Calculations on Lu₄ZrSn₃O₁₄ (#166) (on the lattice of Lu4Sn3GeO14) with hybrid DFT (HSE06) yield an average distance from each atom to its closest neighbor of 2.072 Å and an average of the 6 shortest interatomic distances from the Zr site of 2.053 Å.
Calculations on Ti₅GaSn₂ (#140) with DFT (r2SCAN) yield a per-atom electron population of the occupied Sn(5s) states of 1.4, a centroid of the occupied Sn 5s PDOS (EF = 0) of -8.09 eV, a per-atom electron population of the occupied Sn(5p) states of 3.2 and a centroid of the occupied Sn 5p PDOS (EF = 0) of -2.87 eV.
Calculations on Sc₅Ru₄Rh (#123) with DFT (r2SCAN) yield a heat of formation of -0.7 eV/atom.
With a photodiode's simulation (drift-diffusion, with HSE06's gap and carriers and r2SCAN's spectrum), we obtain for HgGaAlGeAs4 (P-421m) a photodiode cut-off frequency of 69.37 GHz, a bandwidth × quantum efficiency of 58.70 GHz, a J_sat of 25072.0 A/cm² and a quantum efficiency at a wavelength of 940 nm of 85 %.
Calculations on Fe₆Cu₃PdNi₂ (#123) (-1.5% biaxial strain in the (001) plane) with DFT (r2SCAN) yield a magnetization M of 1.6 Bohr magnetons per atom.
Calculations on KGd(CO₃)₂ (#15) with r2SCAN and HSE06 yield an electronic dielectric constant of 2.63, a phonon contribution to the static permittivity of 5.17, a refractive index of 1.62, a double refraction of 0.124, a below-gap reflectance of 0.056 and an αel of 11.2 Å³ per formula unit.
Calculations on Sr₃Ti₂GeO₉ (#164) with hybrid DFT (HSE06) yield a calculated electronic band gap of 3.9 eV.
Calculations on Ho3O4I (Cmcm) with r2SCAN, of the electrons alone, at long wavelengths yield a double refraction of 0.027 and a refractive index of 2.049.